First-principles data

When beryllium (P63/mmc, no. 194) is calculated with DFT (r2SCAN), the unit cell volume is 15.82 Å³ and the number of atoms in the cell is 2.
When LiBe2(BO3)F2 (C2, no. 5) is calculated with DFT (r2SCAN), the unit cell volume is 360.0 Å³ and the number of atoms in the cell is 36.
When Ti4N3 (titanium nitride) (Pm-3m, no. 221) is calculated with DFT (r2SCAN), the unit cell volume (7 atoms) is 74.97 Å³.
We ran DFT-PBEsol on ScTi2Ga4 intermetallic (I4/mmm, no. 139) and found that its unit cell volume is 229.5 Å³ and its number of formula units Z is 2.
We ran TM on manganese(II) oxide (R3m, no. 160) and found that its unit cell volume (hexagonal axes) is 75.95 Å³, its number of atoms in the cell is 6 and its volume per atom is 12.66 Å³.
When GeSiO4 (P21/c, no. 14) is calculated with PET-OMAD-S (machine-learned potential), the unit cell volume is 96.13 Å³ and the number of atoms in the cell is 12.
When La2Sc2HfZrPt4 (C222) is calculated with r2SCAN+SOC, the unit cell volume (20 atoms) is 458.9 Å³.
When Cs3AuBr2 (cesium gold bromide) (I4/mmm, no. 139) is calculated with DFT-PBEsol, the unit cell volume is 553.0 Å³, the number of formula units Z is 2 and the volume per atom is 46.09 Å³.
We ran vdW-DF2 on Rb2In2(Te4O10)(TeO3)2 (P-1) and found that its unit cell volume (Z = 1) is 488.3 Å³.
When ZnCdS2 (zinc cadmium sulfide) (P-4m2, no. 115) is calculated with PET-OMAD-S (machine-learned potential), the unit cell volume is 87.36 Å³ and the number of atoms in the cell is 4.
We ran DFT (r2SCAN) on La4YAg intermetallic (P4/mmm, no. 123) and found that its unit cell volume is 205.7 Å³, its number of formula units Z is 1 and its volume per atom is 34.28 Å³.
We ran RPBE on HZO (P-4m2, no. 115) and found that its unit cell volume (6 atoms) is 70.61 Å³.